Calculated properties

We ran DFT-r2SCAN on Cr2Se3 in P-31c and found that its magnetisation μ_0M computed with the r²SCAN functional is 0.68 T.
When FeNi3 in P63/mmc is calculated with DFT-r2SCAN, the magnetisation μ_0M computed with the r²SCAN functional is 1.39 T, the self-consistent r2SCAN anisotropy field is 0.9 T, the theoretical maximum BH product from self-consistent r2SCAN calculations is 383 kJ/m³ and the hardness parameter κ from self-consistent r2SCAN calculations is 0.57.
When AsMn4Po2 in I4/mmm is calculated with DFT-r2SCAN, the magnetisation μ_0M computed with the r²SCAN functional is 0.00 T.